Computed values

YNi2B2 [C2/c]
functional: DFT (r2SCAN)
spectral reflectance R(λ) at 450 nm: 44 %
spectral reflectance R(λ) at 550 nm: 52 %
spectral reflectance R(λ) at 633 nm: 51 %
spectral reflectance R(λ) at 650 nm: 52 %

SnNiBa [P2_1/c, No. 14]
functional: DFT (r2SCAN)
spectral reflectance R(λ) at 450 nm: 40 %
spectral reflectance R(λ) at 550 nm: 44 %
spectral reflectance R(λ) at 633 nm: 46 %
spectral reflectance R(λ) at 650 nm: 47 %

ZnSrAs2 [Pnma, No. 62]
functional: DFT (r2SCAN)
spectral reflectance R(λ) at 450 nm: 42 %
spectral reflectance R(λ) at 550 nm: 37 %
spectral reflectance R(λ) at 633 nm: 35 %
spectral reflectance R(λ) at 650 nm: 34 %

TlAu3Cs4 [Pmm2, No. 25]
functional: DFT (r2SCAN)
spectral reflectance R(λ) at 450 nm: 29 %
spectral reflectance R(λ) at 550 nm: 25 %
spectral reflectance R(λ) at 633 nm: 22 %
spectral reflectance R(λ) at 650 nm: 22 %

CuPdLa2As2O2 [P-4m2, No. 115]
functional: DFT (r2SCAN)
spectral reflectance R(λ) at 450 nm: 34 %
spectral reflectance R(λ) at 550 nm: 30 %
spectral reflectance R(λ) at 633 nm: 23 %
spectral reflectance R(λ) at 650 nm: 20 %

ZrCoSi3 [Cmmm]
functional: DFT (r2SCAN)
spectral reflectance R(λ) at 450 nm: 46 %
spectral reflectance R(λ) at 550 nm: 49 %
spectral reflectance R(λ) at 633 nm: 50 %
spectral reflectance R(λ) at 650 nm: 49 %

PdNb2Ta2 [I4/mmm, No. 139]
functional: DFT (r2SCAN)
spectral reflectance R(λ) at 450 nm: 53 %
spectral reflectance R(λ) at 550 nm: 64 %
spectral reflectance R(λ) at 633 nm: 65 %
spectral reflectance R(λ) at 650 nm: 65 %

InTiCo2 [P4/mmm, No. 123]
functional: DFT (r2SCAN)
spectral reflectance R(λ) at 450 nm: 53 %
spectral reflectance R(λ) at 550 nm: 50 %
spectral reflectance R(λ) at 633 nm: 53 %
spectral reflectance R(λ) at 650 nm: 51 %

Sc3IrIn2 [Cmmm]
functional: DFT (r2SCAN)
spectral reflectance R(λ) at 450 nm: 47 %
spectral reflectance R(λ) at 550 nm: 48 %
spectral reflectance R(λ) at 633 nm: 50 %
spectral reflectance R(λ) at 650 nm: 50 %

hexagonal tungsten carbide [P-6m2, No. 187]
functional: DFT (r2SCAN)
spectral reflectance R(λ) at 450 nm: 48 %
spectral reflectance R(λ) at 550 nm: 44 %
spectral reflectance R(λ) at 633 nm: 43 %
spectral reflectance R(λ) at 650 nm: 43 %

GaAu5Ag6 [C2/m, No. 12]
functional: DFT (r2SCAN)
spectral reflectance R(λ) at 450 nm: 50 %
spectral reflectance R(λ) at 550 nm: 82 %
spectral reflectance R(λ) at 633 nm: 88 %
spectral reflectance R(λ) at 650 nm: 89 %

Zn2Ca3 [Immm, No. 71]
functional: DFT (r2SCAN)
spectral reflectance R(λ) at 450 nm: 64 %
spectral reflectance R(λ) at 550 nm: 73 %
spectral reflectance R(λ) at 633 nm: 74 %
spectral reflectance R(λ) at 650 nm: 74 %

SrZnGe3 [I4mm]
functional: DFT (r2SCAN)
spectral reflectance R(λ) at 450 nm: 56 %
spectral reflectance R(λ) at 550 nm: 53 %
spectral reflectance R(λ) at 633 nm: 52 %
spectral reflectance R(λ) at 650 nm: 53 %

TiPd4 [I4/m]
functional: DFT (r2SCAN)
spectral reflectance R(λ) at 450 nm: 72 %
spectral reflectance R(λ) at 550 nm: 68 %
spectral reflectance R(λ) at 633 nm: 59 %
spectral reflectance R(λ) at 650 nm: 59 %

ScZrInAl [P4mm]
functional: DFT (r2SCAN)
spectral reflectance R(λ) at 450 nm: 49 %
spectral reflectance R(λ) at 550 nm: 47 %
spectral reflectance R(λ) at 633 nm: 49 %
spectral reflectance R(λ) at 650 nm: 49 %

GaCuRh2Sc4 [R-3m, No. 166]
functional: DFT (r2SCAN)
spectral reflectance R(λ) at 450 nm: 35 %
spectral reflectance R(λ) at 550 nm: 29 %
spectral reflectance R(λ) at 633 nm: 40 %
spectral reflectance R(λ) at 650 nm: 43 %